ordered Mg0.25Zn0.75Se0.5Te0.5 in P3m1 / evGW0@r²SCAN / calculated energy band gap 1.85 eV
Y4Pd2O in P21/m / r2SCAN / electron occupation of the 4d subshell per yttrium atom 1.8 / mean energy of the filled yttrium 4d states measured from the Fermi level -2.16 eV / electron occupation of the 4d subshell per palladium atom 9.3 / mean energy of the filled palladium 4d states measured from the Fermi level -3.47 eV / electron occupation of the 2p subshell per oxygen atom 4.8 / mean energy of the filled oxygen 2p states measured from the Fermi level -5.82 eV
monolayer ZrS3 on Ir(111) / r²SCAN+rVV10 (remark: the sheet didn't stay whole) / rigid work of separation 2.28 J/m^2 / interface distance d 2.24 Å / contact work function 5.63 eV / vacuum level shift on adding the 2D layer -0.685 eV
AgScMoO5 in Cmce / r²SCAN+rVV10 / V/N 16.8 Å³/atom
RbKAgSb in Ama2 / MACE-MPA-0 (machine-learned potential) / V/N 37.0 Å³/atom
ordered Cs0.5Li0.5PmS2 in Cmcm / r²SCAN+rVV10 / hole effective mass along [001] 0.86 m0 / a-axis hole mass mh,a 2.1 m0 / hole effective mass along b 4.5 m0
Co–Cr–B glass (52 at.% Co, 20 at.% Cr and 28 at.% B) / r2SCAN (remark: a learned potential made the glass) / density d 7.57 g/cm³
CaCu4Zn4 in I4/m / r2SCAN / dNN(Cu–Cu) 2.35 Å / dNN(Cu–Zn) 2.42 Å / dNN(Ca–Zn) 3.28 Å
delafossite ScCuO2 in R-3m, -3.6% uniaxial strain along [0001] / r2SCAN / average lateral strain 1.416 %
MgZnGeO4 in P4_122 / r2SCAN / n-type DOS effective mass 0.31 m0 / conduction-band effective DOS at 300 K 4.4e+18 per cm³ / gap to the next-higher conduction band 1.67 eV / mh 2.4 m0 / hole density-of-states effective mass 4.5 m0 / Nv at 300 K 2.4e+20 per cm³
CuAuSe4 in P2_1/m / HSE06 + SOC / S_undoped(600 K) -127 μV/K / S_undoped(900 K) -93 μV/K
Ba2Fe2OS2F2 in I4/mmm, at 300 K / r2SCAN / 50% quantile of the κL-weighted phonon frequency distribution for a 100 nm grain size 70 1/cm / 90% quantile of the κL-weighted phonon frequency distribution for a 100 nm grain size 226 1/cm
Zr6AlSb2 in P-62m / r2SCAN / CIELAB lightness L* 75 / CIELAB red-green coordinate a* 9 / yellowness (b*) 5 / colour coordinate C* (CIELAB) 10
Nd2N(10-14) slab in R-3m / r²SCAN+rVV10 / work function Φ 2.85 eV
ordered NiGa0.25Al0.75 in P4/mmm / r2SCAN / wavelength of the reflectance dip 610 nm / reflectance at the dip 31 %
HfIrPt in Cmcm / r2SCAN / PDOS(EF) of hafnium 5d orbitals per eV per atom of Hf 0.35 / PDOS(EF) of iridium 5d orbitals per eV per atom of Ir 0.50 / PDOS(EF) of platinum 5d orbitals per eV per atom of Pt 0.16
La2SnN in R-3m, on the lattice of Y2SnN / LDA / density of electronic states g(E) within roughly 0.2 eV on either side of the Fermi level 0.663 states/eV per atom / average Fermi velocity 4.143 10⁵ m/s
ordered AuGaSe0.5S1.5 in C2 / r2SCAN / ΔEf -0.44 eV atom⁻¹
Rb2YInCl6 in P2_1/c / r²SCAN+rVV10 / dNN(Y–Cl) 2.63 Å / dNN(In–Cl) 3.06 Å / dNN(Rb–Cl) 3.23 Å
Sb2Te3 (0001) [R-3m] on top of MgPSe3 (0001) [R-3] / r²SCAN+rVV10 / ideal work of separation 0.22 J/m^2 / minimum interfacial distance 3.75 Å / interface dipole Δ 0.04 eV
Cu2CoSiS4 in I-42m, Cu migration by the interstitial mechanism, charge: 1, path: the easiest that leads in all three directions / r²SCAN on a learned potential's paths / migration energy for three-dimensional diffusion 0.23 eV
CaYAuZn in P4mm / r2SCAN / reflectivity (450 nm) 40 % / reflectivity (550 nm) 47 % / reflectivity (633 nm) 59 % / reflectivity (650 nm) 62 %
Si (111)/CoSi interface, with O segregated at the interface / r²SCAN with HSE06 band edges (remark: this method failed its lab check) / n-type SBH 0.59 eV / p-type SBH 0.53 eV
Cs4PbO4 in P21/c / r2SCAN / bandgap (r2SCAN, SOC not included) 2.46 eV